First-principles data

We ran PET-OMat-S (machine-learned potential) on ScPt2In3 in R3m and found that its volume of the conventional unit cell (hexagonal axes, 18 atoms) is 405.0 Å³ and its volume per atom is 22.50 Å³.